DFT results

Heusler Ru2TiSn [Fm-3m] by PET-OMat (a learned potential that was trained on PBE), at its own relaxed structure and not DFT's => volume of the unit cell 249.3 Å³, number of atoms in the cell 16
Bi2 Ca1 Mg2 [#164] by PET-OMat-S (machine-learned potential) => unit cell volume 154.3 Å³, number of formula units Z 1
C1 Si1 [#25] by PET-MAD-S 1.6 (machine-learned potential) => conventional cell volume (Z = 4) 84.47 Å³
Au2 Ge2 La1 [#139] by r2SCAN0 => unit cell volume 206.9 Å³, number of formula units Z 2